DFT results

LDA predicts that Ti₂AlC MAX phase (P6₃/mmc) (same cell size and shape as Ti₂GaC) has a density of states within about 0.2 eV of the Fermi level of 0.325 states/eV per atom. PBEsol predicts that HfTaC (P3m1) (remark: without LO-TO splitting) has a highest zone-center phonon frequency of 615 cm⁻¹. r²SCAN+rVV10 predicts that Be(N3)Cl (P21/m) has a lowest optical vibration of 65 cm⁻¹, a highest vibration at Γ, with the longitudinal shift of 2451 cm⁻¹, a total width of the hyperbolic ranges of 416 cm⁻¹ and a lowest polar vibration of 226 cm⁻¹. PET-OMat-S (machine-learned potential) predicts that AuAg₂In (P3m1) (remark: doubtful: it relaxed to a cell whose proportions differ from the given one's by over 8%) has a bulk modulus of 67 GPa. PBE gives Mn₂O(PO₄) (I4₁/amd) a calculated band gap of 0.0 eV. PBE gives Ca₃BN₃ (P4/mmm) (remark: without LO-TO splitting) a highest zone-center phonon frequency of 1672 cm⁻¹. r2SCAN predicts that divanadium hydride (P3̄m1) has a density of 5.89 g/cm³, an energy above competing phases of 182 meV/atom, a cohesive energy of 3.90 eV/atom and a states at Fermi level of 1.04 per eV per atom. PBEsol+D3(BJ) predicts that 3C-gallium phosphide has a hole mass (harmonic mean over directions) of 0.209 m_e. When it is measured, the hole mass is 0.67 m_e (300 K).